the RPA on formation and cohesion (on r2SCAN's orbitals) predicts that NaSbSe2 [R-3m] has a cohesive energy by the RPA of 2.83 eV per atom and a formation energy by the RPA of -0.71 eV per atom.